{"compound": "sulfur dioxide", "space_group": "P1", "system": "P = 1 GPa", "method": "HSE06+BSE", "binding energy of the first direct exciton [eV]": 3.418, "spectral position of the lowest-energy bright exciton [eV]": 3.457}
{"compound": "Rb2Pd3US6", "space_group": "Fmmm", "method": "r²SCAN", "elastic modulus c44 [GPa]": 14.1, "elastic modulus c55 [GPa]": 5.8, "elastic modulus c66 [GPa]": 11.4}
{"compound": "YSc2N", "space_group": "R-3m", "method": "r²SCAN", "average volume per atom [A^3/atom]": 19.8}
{"compound": "hexagonal diamond Si", "space_group": "P63/mmc", "system": "Al on Si's site", "method": "DD-RSH-CAM", "acceptor ionization energy (0/-) [eV]": 0.04, "charge-state transition level (0/-) under the CBM [eV]": 0.87, "observed": "Si (Fd-3m): defect level above the valence band 67 meV (for Al, acceptor, substitutional), defect level above the valence band 67 meV (single crystal, for Al, shallow acceptor)"}
{"compound": "CsCl-type HoHg(100)/tetragonal RbAlF4(001) stack", "method": "r2SCAN+rVV10", "remark": "this method failed a lab check: work of separation", "work of separation (WoS) [J/m^2]": 0.209}
{"compound": "ordered Ge0.25Si0.75O2", "space_group": "P3_221", "method": "r²SCAN", "elastic modulus c11 [GPa]": 79.2, "elastic modulus c12 [GPa]": 16.1, "elastic modulus c13 [GPa]": 19.5, "elastic modulus c33 [GPa]": 110, "elastic modulus c44 [GPa]": 53.3, "elastic modulus c14 [GPa]": 11.4}
{"compound": "Rb2SrNp2O7", "space_group": "I4/mmm", "method": "r²SCAN", "energy offset ΔE to the next same-spin valence band [eV]": 0.82}
{"compound": "K2YbCdAs2", "space_group": "P-4m2", "method": "r2SCAN+rVV10", "mean atoms-in-molecules (AIM) basin volume for K [Å³]": 23.9, "mean atoms-in-molecules (AIM) basin volume for Yb [Å³]": 17.9, "mean atoms-in-molecules (AIM) basin volume for Cd [Å³]": 23.9, "mean atoms-in-molecules (AIM) basin volume for As [Å³]": 41.6}